First-principles data

compound & space group & system & method & remark & result \\
\hline
hexagonal V$_{3}$MoN$_{4}$ & P$\bar{6}$m2, no. 187 & gap: HSE06, wavelength: 365, period: 100, width: 30, height: 150 & an index that was given by hand & with an index that was given by hand & wire-grid extinction ratio at 365 nm 65.1 dB; wire-grid transmittance at 365 nm 58 %; film's refractive index n at 365 nm 4.04; film's extinction coefficient k at 365 nm 2.41 \\
orthorhombic ScHf$_{2}$Ir$_{2}$PtBiSb$_{2}$ & Imm2, no. 44 & - & Meep, on r2SCAN with the gap of HSE06 & - & wire-grid extinction ratio at 365 nm 62.0 dB; wire-grid transmittance at 365 nm 57 % \\
orthorhombic Na$_{2}$Ga$_{2}$Ge & Cmcm, no. 63 & - & Meep, on r2SCAN & - & wire-grid extinction ratio at 365 nm 25.0 dB; wire-grid transmittance at 365 nm 65 % \\
tetragonal V$_{5}$GeB$_{2}$ & I4/mcm, no. 140 & - & Meep, on r2SCAN & - & wire-grid extinction ratio at 365 nm 36.3 dB; wire-grid transmittance at 365 nm 64 % \\
monoclinic Ni$_{5}$O$_{6}$ & C2/m, no. 12 & - & Meep, on r2SCAN+U with the gap of HSE06 & - & wire-grid extinction ratio at 365 nm 15.7 dB; wire-grid transmittance at 365 nm 68 % \\
La4O & Pm-3m & - & Meep, on r2SCAN+rVV10 & - & wire-grid extinction ratio at 365 nm 17.5 dB; wire-grid transmittance at 365 nm 65 % \\
trigonal SrZn$_{2}$Sb$_{2}$ & P$\bar{3}$m1, no. 164 & gap: HSE06, wavelength: 365, period: 100, width: 30, height: 200 & Meep, on r2SCAN & - & wire-grid extinction ratio at 365 nm 57.7 dB; wire-grid transmittance at 365 nm 54 % \\
tetragonal Hf$_{2}$CN & P4/mmm, no. 123 & - & Meep, on r2SCAN & - & wire-grid extinction ratio at 365 nm 13.2 dB; wire-grid transmittance at 365 nm 72 % \\